Calculated properties

Formula; Symmetry; Method; μ_net without 4f moments [μB per formula unit]
PmMo3(BO3)4; R32, rhombohedral; r²SCAN+U; 0.00